DFT results

TaOBr2Cl [C2/m, #12], at 300 K | r2SCAN+rVV10 | phonon frequency below which 50% of the heat is carried 84 cm^-1 | phonon frequency below which 90% of the heat is carried 634 cm^-1
WFe2Pt [I-4m2, #119] | r2SCAN (remark: metallic, and in good metals electrons carry most of the heat) | B/G 2.76 | longitudinal wave speed c_L 4.82 km s⁻¹ | S-wave velocity V_S 2.38 km s⁻¹ | average elastic wave velocity v_m 2.67 km s⁻¹ | Debye temperature θ_D 334 K | κ_ph,min 0.94 W/m·K
Lu2CdSe4 [Fd-3m, #227] | HSE06 | calculated smallest direct gap 1.51 eV
Li2GeO3 [Cmc21, #36] | r2SCAN | modulus of the germanium nuclear quadrupole coupling e²Qq/h 58.6 MHz | position of the highest-frequency peak in the germanium NQR spectrum 9.40 MHz
SrCu3S4 [Cmmm, #65] | r2SCAN | volume per atom 22.0 Å³ per atom
ordered Si0.5Ge0.125Sn0.375 [P3m1, #156], -1.6% biaxial strain in the (0001) plane | r2SCAN | ε_zz (z normal to the (0001) plane) 0.629 %
a-Si0.82Ca0.18O1.82 | r2SCAN (remark: a learned potential made the glass) | ε_s 5.371
RuCo7 [Pmmm, #47] | SevenNet-0 (machine-learned potential) (remark: without LO-TO splitting) | highest optical phonon frequency at Γ 277 cm^-1